DFT results

With r²SCAN, we obtain for the (103) surface of Mg7BeGa16Si8As32 [I-42m] a surface formation energy of 0.81 J/m2.

Calculations on IrRh4 (110) [I4/m, tetragonal] (thickness t = 4.2 Å) with r²SCAN yield a surface formation energy of 2.85 J/m2.

Calculations on Ni3P (001) [Cmcm, orthorhombic] (outermost layer half a layer of NiP, subsurface Ni) with r²SCAN yield a surface formation energy of 2.21 J/m2.

Calculations on Cs2OsO2F4 (010) [C2/m, monoclinic] (thickness t = 6.3 Å) with GGA-PBEsol yield a surface formation energy of 0.27 J/m2.

With r²SCAN, we obtain for the (11-23) surface of Mg3Ga2Se6 [R3] a surface formation energy of 0.43 J/m2.

Calculations on the (100) surface of Li2SiOS2 [Cmc21] with r2SCAN+rVV10 yield a surface formation energy of 0.26 J/m2.

Calculations on Tl2UO6 (10-11) [P321, trigonal] with r²SCAN yield a surface formation energy of 0.65 J/m2.

Calculations on AgCuI2 (112) [I-42d, tetragonal] with r2SCAN+rVV10 yield a surface formation energy of 0.24 J/m2.

Calculations on TaCu3Po4 (211) [P-43m, cubic] with r2SCAN+rVV10 yield a surface formation energy of 0.58 J/m2.

With r²SCAN, we obtain for Ca2Mg5Si8O22F2 (100) [C2/m, monoclinic] (outermost layer 2 O, subsurface 5 O, 4 Si and 4 O) a surface formation energy of 0.98 J/m2.

Calculations on ordered YPt2In0.5Al0.5 (10-10) [P-3m1, trigonal] (thickness t = 7.7 Å) with HSE (remark: doubtful: it includes the strain energy of another functional's geometry) yield a surface formation energy of 1.73 J/m2.

With r²SCAN, we obtain for the (101) surface of TaNbV2Ni2 [Amm2] (no spin) a surface formation energy of 2.89 J/m2.

Calculations on the (110) surface of CoPt5Ni4 [P4/mmm] (5.7 Å film) with EAM (force field) yield a surface formation energy of 2.49 J/m2.

Calculations on Ba3ZnTa2O9 (0001) [P-3m1, trigonal] with r2SCAN+rVV10 (remark: may be polar) yield a surface formation energy of 1.86 J/m2.

With r2SCAN+rVV10, we obtain for GaTi4Se8Cl3 (0001) [P3m1, trigonal] a surface formation energy of 0.14 J/m2.

Calculations on TiAl8 (110) [I4/mmm, tetragonal] (thickness t = 12.2 Å) with GGA-PBEsol yield a surface formation energy of 1.10 J/m2.

With r²SCAN, we obtain for the (11-20) surface of YPt2In [P63/mmc] a surface formation energy of 1.31 J/m2.

With r²SCAN, we obtain for Zr2GeTe (20-21) [P6_3/mmc, hexagonal] a surface formation energy of 1.23 J/m2.

Calculations on LuYCo4 (331) [F-43m, cubic] with r²SCAN yield a surface formation energy of 1.68 J/m2.

Calculations on MgIr2S4 (100) [Fd-3m, cubic] with r²SCAN yield a surface formation energy of 1.10 J/m2.

With r2SCAN+rVV10, we obtain for UB12 (110) [Fm-3m, cubic] a surface formation energy of 3.62 J/m2.

Calculations on Na3Ir4Ge4 (211) [I-43m, cubic] with r²SCAN yield a surface formation energy of 1.18 J/m2.

With HSE, we obtain for Ta2Al (101) [I4/mcm, tetragonal] (thickness t = 9.9 Å) (remark: doubtful: it includes the strain energy of another functional's geometry) a surface formation energy of 2.58 J/m2.

Calculations on ordered In0.75Ga0.25N (230) [Pmn2_1, orthorhombic] with r2SCAN+rVV10 yield a surface formation energy of 1.79 J/m2.